Calculated properties

Within r2SCAN meta-GGA, Al2NP (Pmc21, no. 26) is found to have a volume of the conventional unit cell (Z = 2) of 117.6 Å³ and a volume per atom of 14.70 Å³.

Within r2SCAN meta-GGA, Na2B2ZrO6 (R-3m) is found to have a volume of the conventional unit cell (hexagonal axes, 33 atoms) of 381.8 Å³.

Within DFT (PBE), PdCoOS (R3m) is found to have a volume of the conventional unit cell (hexagonal axes) of 159.5 Å³, a number of atoms in the cell of 12 and a volume per atom of 13.29 Å³.

Within r2SCAN-L, BaSiO3 (P212121) is found to have a volume of the conventional unit cell of 319.3 Å³ and a number of atoms in the cell of 20.

Mn2NF (R-3m, no. 166) was studied in DFT (PBEsol) (remark: not the ground state), where its volume of the conventional unit cell (hexagonal axes) equals 121.6 Å³ and its number of formula units Z equals 3.

Mn3Rh4Bi (R-3m) was studied in r2SCAN+rVV10, where its volume of the conventional unit cell (hexagonal axes, Z = 3) equals 360.5 Å³.

MgSeO3·2H2O (P21/c, no. 14) was studied in r2SCAN meta-GGA, where its volume of the conventional unit cell (44 atoms) equals 425.9 Å³.

Within optB88-vdW, W2STe3 (P3m1, no. 156) is found to have a volume of the conventional unit cell of 146.9 Å³ and a number of atoms in the cell of 6.

LaYSc2Au4Al4 (C2/m, no. 12) was studied in DFT (PBEsol), where its volume of the conventional unit cell (Z = 2) equals 483.1 Å³.

Within vdW-DF2, NaK2I3 (P-3m1, no. 164) is found to have a volume of the conventional unit cell (Z = 1) of 254.1 Å³.

Within DFT (PBEsol), NaLi2Ca6N3Se3 (C2/m, no. 12) (remark: doubtful: it relaxed to a cell whose proportions differ from the given one's by over 8%) is found to have a volume of the conventional unit cell (30 atoms) of 561.4 Å³.

Ti2Ni (I4/mmm, no. 139) was studied in DFT-LDA, where its volume of the conventional unit cell equals 81.72 Å³, its number of formula units Z equals 2 and its volume per atom equals 13.62 Å³.

Within vdW-DF-C09, Ni2S2ClI (Pmm2) is found to have a volume of the conventional unit cell of 119.8 Å³, a number of formula units Z of 1 and a volume per atom of 19.96 Å³.

Ag2CuAl (P4mm, no. 99) was studied in DFT (PBEsol), where its volume of the conventional unit cell (4 atoms) equals 59.25 Å³.

La3Pd2Ag (R-3c) was studied in DFT (PBEsol), where its volume of the conventional unit cell (hexagonal axes, Z = 6) equals 985.3 Å³ and its volume per atom equals 27.37 Å³.

Within MACE-MPA-0 (machine-learned potential), Fe2PtNi (I4/mmm, no. 139) is found to have a volume of the conventional unit cell of 102.4 Å³ and a number of formula units Z of 2.

YRh2B2 (Fddd, no. 70) was studied in r2SCAN meta-GGA, where its volume of the conventional unit cell (Z = 8) equals 570.0 Å³.

Rb3BiPu3S8 (R-3m, no. 166) was studied in r2SCAN+rVV10, where its volume of the conventional unit cell (hexagonal axes, 45 atoms) equals 1332 Å³.

Within r2SCAN+D3(BJ), Ga4Te3Se (P3m1, no. 156) is found to have a volume of the conventional unit cell (8 atoms) of 231.8 Å³.

LiSmTe2 (R-3m, no. 166) was studied in MACE-MPA-0 (machine-learned potential), where its volume of the conventional unit cell (hexagonal axes) equals 358.5 Å³ and its number of formula units Z equals 3.

Within r2SCAN meta-GGA, MnPd2Sn3 (P-4m2) is found to have a volume of the conventional unit cell (Z = 1) of 127.7 Å³.

Cs2MgZnTl2F8 (Amm2, no. 38) was studied in HSE06 hybrid DFT, where its volume of the conventional unit cell equals 518.9 Å³ and its number of formula units Z equals 2.

Ag2Au2Zn (Cmc21, no. 36) was studied in r2SCAN meta-GGA, where its volume of the conventional unit cell equals 344.4 Å³ and its number of atoms in the cell equals 20.

AgAuCuSbSe4 (I-4, no. 82) was studied in PET-MAD-S 1.6 (machine-learned potential), where its volume of the conventional unit cell equals 409.0 Å³ and its number of formula units Z equals 2.

Cu2ZnSiS2Se2 (Fmm2, no. 42) was studied in HSE06 hybrid DFT, where its volume of the conventional unit cell equals 633.5 Å³ and its number of formula units Z equals 4.

Within DFT (PBEsol), ScVMnCo (P4mm, no. 99) is found to have a volume of the conventional unit cell of 51.77 Å³, a number of formula units Z of 1 and a volume per atom of 12.94 Å³.

NbCoC (P4/nmm, no. 129) was studied in r2SCAN meta-GGA, where its volume of the conventional unit cell equals 69.12 Å³ and its number of atoms in the cell equals 6.

AlTe (R-3m, no. 166) was studied in PET-OMat-S+D3(BJ) (machine-learned potential), where its volume of the conventional unit cell (hexagonal axes) equals 366.4 Å³ and its number of atoms in the cell equals 12.

CsRbSrS2O8 (R3m, no. 160) was studied in r2SCAN meta-GGA, where its volume of the conventional unit cell (hexagonal axes, Z = 3) equals 619.1 Å³ and its volume per atom equals 15.87 Å³.

Within r2SCAN meta-GGA, BaSc4Au3In (P4/nmm) is found to have a volume of the conventional unit cell (Z = 2) of 439.7 Å³.

Within PET-OMat-S (machine-learned potential), In3GaSe4 (I422, no. 97) is found to have a volume of the conventional unit cell of 444.6 Å³ and a number of formula units Z of 2.

YNbCS (R3m) was studied in r2SCAN meta-GGA, where its volume of the conventional unit cell (hexagonal axes, 12 atoms) equals 190.9 Å³.